First-principles data

r2SCAN gives a random solid solution of MnxGa1−xNi (x = 0.733) in Pm-3m, #221 (remark: The cell didn't keep the structure that is given, since it was strained by 5%, so its values are those of a distorted form) a volume of 12 Å^3/atom.

r2SCAN predicts that neptunium triiodide (NpI3) in P6_3/m, #176 has a volume of 39 Å^3/atom.

PBEsol gives a neutral Cl vacancy (site 1 of 2) in Cs2NiCl5 in I4mm, #107 (32-atom cell, from the pure elements) a defect formation energy of 0.7 eV.

r2SCAN gives Mn2AgAl3 in P4/mmm, #123 (-1.5% uniaxial strain along [001]) a density of states within about 0.2 eV of the Fermi energy of 0.351 states/eV per atom, a spin polarisation in the vicinity of the Fermi level of -8.47 % and a largest local spin magnetic moment μ_spin of 3.063 μ_B.